First-principles data

Formula	Space group	System	Functional	Remark	Transition level above valence band (+1/0) [eV]	Transition level below conduction band (+1/0) [eV]	Transition level above valence band (0/-1) [eV]	Transition level below conduction band (0/-1) [eV]
monoclinic InGaZnO$_{4}$	P2/m	F-Li pair ($\mathrm{F_{i}}$–$\mathrm{Li_{Zn}}$), long-range-ordered alloy	HSE06	Li_Zn–F_i(0) can rearrange into a lower defect; Li_Zn–F_i can rearrange into a lower defect	0.25	2.73	0.94	2.04